First-principles data

With r2SCAN + spin-orbit coupling, we obtain for orthorhombic perovskite NaMnF3 a magnetic anisotropy energy density of 0.011 MJ/m³ and a magnetocrystalline anisotropy energy of 0.0041 meV per magnetic atom. Calculations on Ag4SiGeS2Te4 (Cm, monoclinic) (1 + 1 superlattice) with PBEsol yield a formation energy per atom of -0.09 eV/atom. With PBEsol, we obtain for Cu2InSeS2 (Cc, monoclinic) a formation energy per atom of -0.39 eV/atom. Calculations on Sc4Ag2MgAl (R-3m, rhombohedral) (+2.25% uniaxial strain along [11-20]) with BLYP yield a mean density of states in a window of roughly ±0.2 eV centred on E_F of 1.153 states/eV per atom. Calculations on BeCd2Te3 (Cmc21, orthorhombic) (on the lattice of BeHg2Te3) with r²SCAN yield a strong optical absorption onset E_onset at 10 μm⁻¹ of 2.909 eV, an optical reflectance for 589 nm light of 26.72 %, a real refractive index (589 nm) of 3.139, an imaginary refractive index (589 nm) of 0.050, a real refractive index (193 nm) of 1.554 and an imaginary refractive index (193 nm) of 2.349. Calculations on Y3AlO6 (Cmc21) with r²SCAN yield an ω_max of 800 cm⁻¹, a maximum ω_LO(Γ) of 800 cm⁻¹, a first moment of the normalized phonon density of states of 366 cm⁻¹, a Debye temperature Θ_D based on the mean phonon frequency ⟨ω⟩ of 702 K, a largest phonon DOS gap of 42 cm⁻¹ and a ZPVE of 68.0 meV/atom. Calculations on B4Al2N3P3 (C222) with r²SCAN yield a formation energy per atom of -0.30 eV/atom. With r²SCAN, we obtain for CaPdAl (Pnma, orthorhombic) a real part ε_1 of the complex permittivity for 633 nm light of -8.7 and an imaginary part of the dielectric function at 633 nm of 13. Calculations on spinel CdIn2O4 (Fd-3m) (+1% uniaxial strain along [001]) with PET-OMat-S (machine-learned potential) yield a lowest zone-center optical phonon frequency (negative if imaginary) of 80.66 cm⁻¹. Calculations on Ti4InN3 (P63/mmc, hexagonal) with r²SCAN yield a lattice parameter along the a axis of 3.025 angstrom, a unit-cell parameter c of 23.93 angstrom, a density of 6.098 g/cc and a mean NN distance of 2.208 angstrom. Calculations on BiAsTe3 (P21/m, monoclinic) with r2SCAN+rVV10 yield an absolute value of the nuclear quadrupole coupling constant of arsenic of 22.9 MHz and a position of the highest-frequency peak in the arsenic NQR spectrum of 11.4 MHz. With r2SCAN+U, we obtain for MgNiGeO4 (Imma, orthorhombic) (at 600 K) a phonon frequency below which 50% of the heat is carried of 90 cm⁻¹ and a phonon frequency below which 90% of the heat is carried of 213 cm⁻¹. With r²SCAN, we obtain for Al 2p in Ga3AlO6 (R-3, rhombohedral) (reference: aluminium, in space group 225) a binding energy relative to the valence band maximum of 71.88 eV, a shift in binding energy of -0.82 eV, an initial-state core-level shift of -3.06 eV and a screening contribution to ΔE_B of 2.24 eV. With r²SCAN, we obtain for Zn2VN3 (Cmc21, orthorhombic) a phonon free energy F_ph(50 K) of 72 meV/atom, a phonon free energy F_ph(100 K) of 70 meV/atom, a phonon free energy F_ph(200 K) of 61 meV/atom, a phonon free energy F_ph(298 K) of 46 meV/atom, a phonon free energy F_ph(600 K) of -37 meV/atom and a phonon free energy F_ph(1000 K) of -202 meV/atom. With r²SCAN, we obtain for CaLaCuSe2S (Cmcm, orthorhombic) a calculated band-gap energy of 1.42 eV. With LDA, we obtain for SrCaAuZn3 (Cm, monoclinic) (remark: doubtful: it includes the strain energy of another functional's geometry) a mixing enthalpy with respect to Cm Ca2AuZn3 and Cm Sr2AuZn3 of -3.792 meV/atom. With r²SCAN, we obtain for Mg8Zn2Sn (C2/m, monoclinic) a G of 18.6 GPa, a Young's modulus E of 49.0 GPa, a Poisson coefficient of 0.32, a density of 3.20 g/cc, a bulk modulus (K) of 43.0 GPa and a Ranganathan–Ostoja-Starzewski anisotropy index of 1.3. With r²SCAN, we obtain for interstitial He in Ba2Pd5Au12 (R-3m) a single-atom helium binding energy in the host of -0.94 eV, a volume occupied by a single inserted He atom of 5.1 Å^3 and a difference in total cell magnetic moment (with minus without one interstitial He atom) of 0.00 μB. Calculations on the BeSiN2(010)/hexagonal GaN(10-10) heterointerface with r2SCAN+rVV10 with HSE06 band edges yield a VBM of BeSiN2 relative to GaN of -0.874 eV and a CBM of BeSiN2 relative to GaN of 2.43 eV. Calculations on the C_N defect in AlN with r2SCAN with HSE06 band edges yield an emission linewidth at 300 K for electron capture by the 0 charge state of 0.56 eV. Calculations on La5Pd2O12(100) (C2/m, monoclinic) (LaPd2O4 termination above 4 O) with r²SCAN yield a workfunction of 4.06 eV. Calculations on the O_N defect in Ba2ZnN2 (I4/mmm, tetragonal) with a hydrogen-like model (on r2SCAN+rVV10's band mass) (remark: a hydrogen-like estimate) yield a defect donor level below the conduction band edge of 0.01 eV and a trap depth of the deepest defect level, relative to the nearest band edge of 0.01 eV. Calculations on LaIrAs2 (Cmcm) with r²SCAN yield a density of states at the Fermi level with spin-orbit coupling of 0.31 per eV per atom. Calculations on 3R-ZrCl2 with HSE06 yield an optical permittivity ε_opt of 8.66, a real part of the refractive index of 2.94, a birefringence Δn of 1.446, an optical reflectivity at photon energies below E_g of 0.243 and a high-frequency polarizability α_∞ of 11.0 Å³ per formula unit.